Computed values

trigonal CsKPbF$_6$ (P3m1) by LDA -> electron band mass 0.80 m₀
orthorhombic K$_2$CaTiO$_4$ (Pmn2$_1$) by r2SCAN -> electron band mass 0.69 m₀
triclinic Hg$_2$RuBr$_8$ (P$\bar{1}$) by r2SCAN+rVV10 -> electron band mass 3.80 m₀
monoclinic Cu$_2$Ga$_2$Te$_3$Se (C2) by r2SCAN+rVV10 -> electron band mass 0.09 m₀
orthorhombic LaYGa$_2$O$_6$ (Pmc2$_1$) by r2SCAN -> electron band mass 0.52 m₀
monoclinic Cs$_2$Rb$_2$Cu$_2$PAs (Pm) by LDA (remark: doubtful) -> electron band mass 0.25 m₀
hexagonal ErZn$_3$P$_3$ (P6$_3$/mmc) by r2SCAN -> electron band mass 0.49 m₀
rhombohedral TlPb$_2$InBr$_6$ (R3) by r2SCAN+rVV10 -> electron band mass 1.20 m₀
monoclinic zinc phosphorus trisulfide (Zn$_2$P$_2$S$_6$) (C2/m) by r2SCAN+rVV10 -> electron band mass 0.35 m₀
orthorhombic CClN (Imm2) by r2SCAN+D3(BJ) -> electron band mass 1.11 m₀
rhombohedral Cs$_2$AmTe$_3$O$_{12}$ (R$\bar{3}$m) by r2SCAN -> electron band mass 5.70 m₀
monoclinic antimony(V) sulfide (Sb$_2$S$_5$) (C2/c) by HSE06 -> electron band mass 0.24 m₀
monoclinic RbCuFe$_2$Br$_8$ (C2/m) by r2SCAN+U+rVV10 -> electron band mass 3.60 m₀
trigonal KCaCrF$_6$ (P$\bar{3}$1c) by r2SCAN+U -> electron band mass 43.00 m₀
rhombohedral RbIrCl$_6$ (R$\bar{3}$m) by r2SCAN+rVV10 -> electron band mass 6.60 m₀
tetragonal BaCu$_2$O$_2$ (I4$_1$/amd) by r2SCAN -> electron band mass 0.38 m₀
orthorhombic NaYbMnO$_3$ (Cmcm) by r2SCAN+U -> electron band mass 45.00 m₀
Bi4FeS7 (C2/m) by HSE06 -> electron band mass 0.24 m₀
BaMgCdPAs (Cmc21) by r2SCAN -> electron band mass 0.41 m₀
Mg2CrV3O8 (R-3) by r2SCAN+U -> electron band mass 10.00 m₀
rhombohedral In$_3$Al$_2$P$_3$As$_2$ (R3m), -3.6% (0001) biaxial strain, out-of-plane dimension fixed by N12 (remark: doubtful) -> electron band mass 0.10 m₀
monoclinic K$_2$NiZr$_2$F$_{12}$·6H$_2$O (P2$_1$/c) by r2SCAN+U -> electron band mass 43.00 m₀
monoclinic magnesium perchlorate (Mg(ClO$_4$)$_2$) (P2$_1$/c) by r2SCAN -> electron band mass 0.69 m₀
triclinic Al$_4$GaN$_3$As$_2$ (P1) by LDA (remark: doubtful) -> electron band mass 0.30 m₀